Computed values

| Compound | Case | Functional | Remark | Result |
|---|---|---|---|---|
| amorphous AlN | interstitial Co, mean over sites | hybrid DFT (HSE06) | this method missed its lab check in oxides; a learned potential made the glass | ε_vert(0→+1) − E_VBM 1.71 eV; E_CBM − ε_vert(0→+1) 1.83 eV |
| tantalum-oxygen glass (28.6 at.% Ta and 71.4 at.% O) | iron atom occupying a tantalum site, averaged over sites | hybrid DFT (HSE06) | this method missed its lab check; a learned potential made the glass | ε_vert(-3→-2) − E_VBM 2.74 eV; E_CBM − ε_vert(-3→-2) 2.15 eV |
| zirconium-aluminum-oxygen glass (18.2 at.% Zr, 18.2 at.% Al and 63.6 at.% O) | nitrogen at an interstitial site, averaged over sites | hybrid DFT (HSE06) | this method missed its lab check; a learned potential made the glass; only 2 of 6 sites gave a value | ε_vert(+1→0) − E_VBM 4.43 eV; E_CBM − ε_vert(+1→0) 0.77 eV |
| indium-gallium-zinc-oxygen glass (14.3 at.% In, 14.3 at.% Ga, 14.3 at.% Zn and 57.1 at.% O) | cerium atom occupying an indium site, averaged over sites | hybrid DFT (HSE06) | this method missed its lab check; a learned potential made the glass | ε_vert(0→+1) − E_VBM 1.03 eV; E_CBM − ε_vert(0→+1) 1.64 eV |
| hafnium-oxygen glass (33.3 at.% Hf and 66.7 at.% O) | oxygen-site vacancy, averaged over sites | hybrid DFT (HSE06) | this method missed its lab check; a learned potential made the glass | ε_vert(+1→+2) − E_VBM 2.96 eV; E_CBM − ε_vert(+1→+2) 2.68 eV; ε_vert(+1→0) − E_VBM 5.27 eV; E_CBM − ε_vert(+1→0) 0.37 eV; ε_vert(0→+1) − E_VBM 2.86 eV; E_CBM − ε_vert(0→+1) 2.77 eV |
| aluminum-silicon-oxygen glass (25 at.% Al, 12.5 at.% Si and 62.5 at.% O) | fluorine atom occupying an oxygen site, averaged over sites | hybrid DFT (HSE06) | this method missed its lab check; a learned potential made the glass; HSE06 spreads holes too much in silica; only 2 of 6 sites gave a value | ε_vert(-1→0) − E_VBM 0.72 eV; E_CBM − ε_vert(-1→0) 4.94 eV |